At the LDA level, trigonal Te shows a cell volume V of 96.37 Å³ and a number of atoms in the cell of 3.

At the r2SCAN level, Ni2PtAl3 (P-3m1) shows a cell volume V (6 atoms) of 76.14 Å³.

According to SevenNet-0 (machine-learned potential), Pt2Co5NiGe4 (Fmm2) has a cell volume V (48 atoms) of 632.9 Å³.

At the PBEsol level, Cu4Zn2SiGeS8 (Pm) shows a cell volume V of 285.6 Å³, a number of atoms in the cell of 16 and a volume per atom of 17.85 Å³.

According to PBEsol, NaBaNbBiO6 (F-43m) has a cell volume V (40 atoms) of 582.7 Å³.

According to r²SCAN+rVV10, Ba2AgGa (R3m) has a cell volume V (hexagonal axes, Z = 3) of 488.5 Å³.

At the PBEsol level, Ir4Cu3Al (I4/mmm) shows a cell volume V of 206.3 Å³ and a number of formula units Z of 2.

According to PET-OMat-S (machine-learned potential), SrMgCuSi2 (I-4m2) has a cell volume V of 198.1 Å³, a number of atoms in the cell of 10 and a volume per atom of 19.81 Å³.

At the PBEsol level, GaAl3BN5 (Cm) shows a cell volume V (20 atoms) of 192.8 Å³.

According to r²SCAN+rVV10, CuAlSn2P4 (I-4) has a cell volume V of 349.3 Å³ and a number of formula units Z of 2.

At the r2SCAN level, CsNa2HSe2 (I4mm) shows a cell volume V (12 atoms) of 327.7 Å³.

According to PET-MAD-S 1.6 (machine-learned potential), PbCd3Se2Te2 (Amm2) has a cell volume V (16 atoms) of 522.9 Å³.

At the PBE level, SrCaPt3O8 (R3m) shows a cell volume V (hexagonal axes) of 550.5 Å³ and a number of formula units Z of 3.

According to r²SCAN+U, CuPd2O3 (Cmme) has a cell volume V (Z = 8) of 572.6 Å³ and a volume per atom of 11.93 Å³.

At the r2SCAN level, Sc4Rh12P (Im-3m) shows a cell volume V of 508.6 Å³, a number of atoms in the cell of 34 and a volume per atom of 14.96 Å³.

According to r²SCAN+D3(BJ), In5BiS9 (Cm) has a cell volume V of 696.2 Å³ and a number of formula units Z of 2.

According to PBEsol, B4P2AsSb (Amm2) has a cell volume V (16 atoms) of 216.7 Å³.

According to PBEsol, HfZr2O6 (Immm) has a cell volume V of 193.4 Å³, a number of atoms in the cell of 18 and a volume per atom of 10.74 Å³.

According to OFR2, Ta2CrOs (P4/mmm) has a cell volume V (4 atoms) of 60.37 Å³.

At the SG4 level, LaAlSi2 (P-3m1) shows a cell volume V of 167.4 Å³ and a number of atoms in the cell of 8.

According to r2SCAN, PaIn3 (Pm-3m) has a cell volume V (4 atoms) of 100.2 Å³ and a volume per atom of 25.05 Å³.

At the PBE level, RuAl2 (Fddd) shows a cell volume V of 337.9 Å³ and a number of atoms in the cell of 24.

According to PBEsol, Sc6CoBi2 (P-62m) has a cell volume V (9 atoms) of 197.5 Å³ and a volume per atom of 21.94 Å³.

At the r²SCANh level, Ba3GeCl2 (Immm) shows a cell volume V (Z = 2) of 440.4 Å³ and a volume per atom of 36.70 Å³.